DFT results

With r2SCAN, we obtain for TiKS2 [R3m, #160] an absorption cross section per unit volume of a small sphere in water from 400 to 700 nm of 3.5 μm²/μm³ and an absorption cross section per unit volume of a small sphere in water from 700 to 1350 nm of 11 μm²/μm³. Calculations on In6AuCa [P4/mmm, #123] with r2SCAN yield an absorption cross section per unit volume of a small sphere in water from 400 to 700 nm of 10 μm²/μm³ and an absorption cross section per unit volume of a small sphere in water from 700 to 1350 nm of 3.5 μm²/μm³. With r2SCAN, we obtain for Zn4CuPd5 [P4/mmm, #123] an absorption cross section per unit volume of a small sphere in water from 400 to 700 nm of 24 μm²/μm³ and an absorption cross section per unit volume of a small sphere in water from 700 to 1350 nm of 5.0 μm²/μm³. Calculations on tetragonal Heusler MnRh2Sb with r2SCAN yield an absorption cross section per unit volume of a small sphere in water from 400 to 700 nm of 14 μm²/μm³ and an absorption cross section per unit volume of a small sphere in water from 700 to 1350 nm of 5.9 μm²/μm³.